DFT results

Formula	Symmetry	System	Method	Remark	Result
Ge2MoS7	No. 5	-	r2SCAN+rVV10	-	ΔHf -0.46 eV atom⁻¹
FeRh4Zn2Si	P4/mmm	-	r2SCAN	-	Rh–Si nearest-neighbor distance 2.54 Å; Rh–Zn nearest-neighbor distance 2.54 Å; Fe–Rh nearest-neighbor distance 2.60 Å
Bi2CaS4	No. 166	-	HSE06+D3	-	V/N 25.5 Å3/atom
YRuRh2Ga4	R-3m	-	r2SCAN	-	real relative permittivity (n² − k²) at 633 nm -0.57; imaginary permittivity ε″ at 633 nm 19
MnCo3O8	No. 186	-	r2SCAN+U	-	K0 160 GPa
KNaLiVSe4	I-4	-	WC	-	direction-averaged hole mass mh (harmonic mean) 0.824 m0
Ga3ZnCu4Ca2	No. 115	-	r2SCAN	-	unscreened plasma energy of the conduction electrons 6.05 eV; unscreened plasma energy (minimum over polarisation directions) 5.51 eV; lowest plasmon energy 12.71 eV; plasmonic figure of merit −ε′/ε″ at 633 nm 1.1; solar absorptivity of the opaque material 25 %; luminous transmittance of a 10 nm thick film 32 %
Ag5PSe4Cl2	No. 38	-	r2SCAN	-	band center ε_3p − E_VBM of occupied Cl states -3.28 eV
Zr2Fe3Si	P63/mmc	-	r2SCAN	-	ΔHf -0.46 eV atom⁻¹
aluminium sulfide (Al2S3)	No. 148	temperature: 300	Boltzmann equation in PET-MAD, on a structure that the potential relaxed and DFT didn't	-	average κL at room temperature (MLIP, BTE) 6.54 W m-1 K-1; MLIP-BTE lattice thermal conductivity κL in the best-conducting direction at room temperature 7.36 W m-1 K-1; LTC in the most thermally resistive direction at room temperature from the phonon Boltzmann equation with MLIP force constants 4.90 W m-1 K-1; anisotropy factor κ_lat(max)/κ_lat(min) at room temperature from the BTE with MLIP force constants 1.50; mean phonon thermal conductivity κph at room temperature for isotopically pure material (Boltzmann transport, machine-learned force field) 6.56 W m-1 K-1; average fractional linewidth Γ/ω at room temperature from the phonon BTE with an ML potential 1.82 %
Ba7Sb4O	C2/m	-	r2SCAN+rVV10	-	single-crystal elastic constant C46 -1.6 GPa
tetragonal AIS	-	point defect In_S, growth conditions giving the lowest defect formation energy	r2SCAN with HSE06 band edges	further charges may be stable	formation energy at the VBM for charge state +3 1.31 eV; formation energy at the VBM for charge state +2 1.55 eV; formation energy at the VBM for charge state +1 1.86 eV; formation energy at the VBM for charge state 0 2.98 eV; formation energy at the VBM for charge state -1 4.58 eV
K2Cu(C2O4)2·4H2O	No. 14	-	r2SCAN+rVV10	-	K/μ 2.24; compressional wave velocity 4.22 km s⁻¹; transverse wave speed cT 2.23 km s⁻¹; mean sound speed 2.49 km s⁻¹; θ_Debye 340 K; amorphous limit of the lattice thermal conductivity 1.0 W m-1 K-1
Bi2FeCoO8	No. 65	+1.5% equibiaxial strain in (100)	MACE-MPA-0 (machine-learned potential)	-	E(ε) − E(0) 4.688 meV atom⁻¹; avg. in-plane stress (+ = tension) 3.878 GPa
NiRbO6I	No. 149	with the lattice vectors of KNiO6I	LDA+U	-	computed minimum direct energy gap 1.736 eV
Al5NiIrRu3	No. 99	-	PBEsol	-	K0 214 GPa
baddeleyite (zirconium dioxide)	-	(Ge_Zr–Ca_Zr) defect complex	r2SCAN	the host may rearrange around Ca_Zr–Ge_Zr(0)	ε(0/2-) − Ev 0.70 eV
ThAg3I8	No. 166	-	HSE06	-	max. abs. magnetic moment per I atom (within atomic spheres) 0.17 μB
CuAu-ordered AlGaN2	-	point defect N_i, growth conditions giving the lowest defect formation energy	r2SCAN with HSE06 band edges	further charges may be stable	formation energy at the VBM for charge state +3 3.18 eV; formation energy at the VBM for charge state +2 3.16 eV; formation energy at the VBM for charge state +1 3.71 eV; formation energy at the VBM for charge state 0 5.77 eV; formation energy at the VBM for charge state -1 8.92 eV
Ag4SiCSe6	Pm	-	PBEsol	-	V/N 22.8 Å3/atom
NbHf2TiO8	No. 65	-	r2SCANh	-	computed largest gap near EF 2.311 eV; computed energy gap between occupied and unoccupied states 1.349 eV; maximum site-projected spin moment 0.740 μB
C16H10F4I2N6O2	P-1	-	r2SCAN+rVV10	-	electron occupation of the 2p subshell per nitrogen atom 3.6; band center ε_2p − E_VBM of occupied N states -4.44 eV; electron occupation of the 5p subshell per iodine atom 4.8; band center ε_5p − E_VBM of occupied I states -1.63 eV; electron occupation of the 2p subshell per fluorine atom 5.2; band center ε_2p − E_VBM of occupied F states -6.30 eV
VCaTeO6	No. 163	-	r2SCAN	-	O quadrupolar coupling constant CQ (absolute value) 6.16 MHz; position of the highest-frequency peak in the oxygen NQR spectrum 1.75 MHz
Au7Cu5	No. 12	-	r2SCAN	-	average Bader volume of Cu 11.4 Å³; average Bader volume of Au 17.8 Å³